HfMoIr6 [P4/mmm] was studied in r²SCAN, where its modulus of the molybdenum nuclear quadrupole coupling e²Qq/h equals 0.558 MHz and its highest Mo NQR frequency equals 0.167 MHz.

Within r²SCAN+rVV10, TlHoTe2 [R-3m] is found to have an energy offset between the first and second valence bands of 0.91 eV.

Within r²SCAN, barium orthogermanate [P2_1/c] is found to have an average volume per atom of 17 Å³/atom.

Within r²SCAN+rVV10, C10H8Cl2N2OPb [C2] is found to have an electron effective mass m* of 7.30 m_0.

Within r²SCAN+U, Cs2LiUCl6 [Fm-3m] is found to have a mean Bader effective charge QB of Cs of 0.89 e, a mean Bader effective charge QB of Li of 0.92 e, a mean Bader effective charge QB of U of 2.10 e and a mean Bader effective charge QB of Cl of -0.80 e.

ScNiC2 [P4/nmm] (wavelength: 633, thickness: 10) was studied in r²SCAN, from the optical spectrum, where its Drude plasma frequency equals 3.94 eV.

A nanosheet of niobium disulphide [P-6m2] (4 layers) was studied in LDA (remark: doubtful), where its cleavage energy equals 0.3 J m-2.

YBiF6 [Fm-3m] was studied in r²SCAN, where its incompressibility K equals 73.2 GPa.